Simulation summary

Compound & Symmetry & System & Functional & Remark & Result \\
\hline
Na₂CoTeO₆ & Cc, #9 & - & r2SCAN+U & - & mean Bader charge (Na) 0.89 e; mean Bader charge (Co) 1.67 e; mean Bader charge (Te) 3.39 e; mean Bader charge (O) -1.14 e \\
SnCl₃ & C2/m, #12 & external pressure of 4 GPa & PET-OMAD-S+D3(BJ) (machine-learned potential) & doubtful: the cells may differ in a second way, such as a distortion that only some of them made, so their differences needn't come from the stated change & lowest optical phonon at the zone centre (negative if imaginary) 42.76 cm⁻¹ \\
CeHSe & P6₃/mmc, #194 & - & r²SCAN & - & energy of formation -1.67 eV/atom \\
InB₄Sb₅ & Imm2, #44 & - & PET-OMat-S (machine-learned potential) & - & bulk modulus 77 GPa \\
Ir3Pd & I4/mmm & - & r²SCAN & - & energy of formation 0.13 eV/atom \\
lead(II) metavanadate & C2/m, #12 & - & r2SCAN and r2SCAN+rVV10 & - & highest polar longitudinal frequency 1021 cm-1 \\
CdHg₃Te₄ & R3m, #160 & external pressure of 0.5 GPa & PET-MAD-S 1.6 (machine-learned potential) & - & volume 35.0 Å³/atom \\
1L-WSSe/1L-MoₓW₁₋ₓTe₂ (x = 0.75) & - & - & r2SCAN+rVV10 with HSE06 band edges & - & electron barrier from the lower sheet into the upper 0.361 eV \\